Calculations on H|Si1Ge1|H at −3% strain with 25×10¹² electrons per cm² with Quantum ESPRESSO (PBE, charged gate) yield a gate voltage of 3.29 V and a capacitance-equivalent thickness of 1.59 nm.
With Quantum ESPRESSO (PBE, charged gate), we obtain for H|Si3|H with 10×10¹² electrons per cm² a gate voltage of 1.67 V and a capacitance-equivalent thickness of 1.72 nm.